Within r²SCAN, F6 Th1 Tl2 (No. 189) is found to have an energy above the convex hull of 0.0 meV atom⁻¹, an E_coh of 5.06 eV atom⁻¹, a mass per unit volume of 7.98 g/cm^3 and a ΔEf with SOC of -3.309 eV atom⁻¹. IrSe2F (R3m) (at 600 K) was studied in r2SCAN+rVV10, where its phononic part of the thermal conductivity equals 4.0 W/(m·K), its lattice contribution to thermal conductivity in the isotopically pure limit equals 4.0 W/(m·K), its κph with boundary scattering for 100 nm grains equals 2.8 W/(m·K), its lattice component of thermal diffusivity equals 2.0 mm²/s, its CV per unit volume equals 1.99 MJ/(m³ K) and its anharmonic phonon linewidth as a percentage of phonon frequency (weighted by heat capacity) equals 6.4. Fe6CoPt2Mn (P4mm) was studied in r²SCAN, where its net magnetization equals 2.1 μB per atom. Within r2SCAN+rVV10, amorphous Sb0.57Te0.43 (remark: a learned potential made the glass) is found to have a phonon heat capacity Cv(100 K) in the harmonic approximation of 0.170 J/g·K, a phonon heat capacity Cv(150 K) in the harmonic approximation of 0.185 J/g·K, a phonon heat capacity Cv(200 K) in the harmonic approximation of 0.192 J/g·K, a phonon heat capacity Cv(250 K) in the harmonic approximation of 0.195 J/g·K, a phonon heat capacity Cv(300 K) in the harmonic approximation of 0.197 J/g·K and a phonon heat capacity Cv(400 K) in the harmonic approximation of 0.198 J/g·K. A nearest-neighbor S(O)–S(O) pair in O1 Zn1 was studied in PBE0, where its ε(+2/0) − Ev equals 0.93 eV. paramelaconite (Cu4O3) (temperature: 300) was studied in r2SCAN+U (remark: without scattering by spins), where its maximum directional κL at 300 K from the r2SCAN+U phonon Boltzmann transport equation equals 15.67 W/(m·K), its average lattice thermal conductivity of the isotopically pure crystal at 300 K (BTE, r2SCAN+U) equals 14.16 W/(m·K), its lattice thermal conductivity along the a axis at 300 K from the Boltzmann transport equation with r2SCAN+U equals 15.67 W/(m·K), its b-axis lattice thermal conductivity κl at T = 300 K from Boltzmann transport theory at the r²SCAN+U level equals 15.67 W/(m·K) and its κL along c at 300 K (r2SCAN+U, phonon BTE) equals 9.88 W/(m·K). Within r2SCAN+rVV10 shifted to the HSE06 gap, C16H12B2Mn2O6 (No. 14) is found to have an index of refraction along c at a wavelength of 589 nm of 1.86, an index of refraction for 589 nm light polarized perpendicular to the bc-plane of 1.92 and an index of refraction for b-polarized light (589 nm) of 1.96. Mo2 V5 W5 (No. 12) was studied in r²SCAN, where its width of the energy range where the principal components of Re ε differ in sign equals 0.00 eV and its mean imaginary part of the interband dielectric function from 800 to 2500 nm equals 41. Pd4 Sb4 Zr3 (No. 121) was studied in r²SCAN, where its enthalpy of formation equals -0.8 eV atom⁻¹. A Sn(Te) center in Se6 Sn2 Te1 (No. 12) (at the allowed chemical potentials that minimize its formation energy) was studied in r2SCAN+rVV10 with HSE06 band edges (remark: further charges may be stable), where its defect formation energy of the 0 charge state for EF at the valence band edge equals 0.07 eV. Li2 O7 Sr1 Ta2 (No. 63) was studied in r²SCAN, where its electron effective mass along c equals 0.32 m0 and its electron mass parallel to the b-axis equals 0.34 m0. Within r²SCAN, O6 Ti1 Zr2 (No. 136) is found to have a density-of-states mass of conduction electrons of 8.9 m0, an effective conduction band density of states (300 K) of 6.7e+20 cm^-3, an energy separation between the two lowest conduction bands of 0.00 eV, a hole mass of 2.0 m0, a m*_DOS,h of 2.0 m0 and an effective DOS Nv (T = 300 K) of 7.3e+19 cm^-3.